Computed values

compound; space group; theory; remark; magnetic moment [μB per formula unit]
Ag2Co3Cu2; #107; BLYP; another spin order may be lower; 4.65
RbFeO2 (rubidium ferrite); #227; r²SCAN+U; -; 0.00
Co4Ga; #87; HSE06; -; 6.57
AsBiCu2O6; #62; r²SCAN+U; -; 0.00